When CLaO (C2/m) is calculated with r2SCANh, the theoretical band gap is 4.22 eV.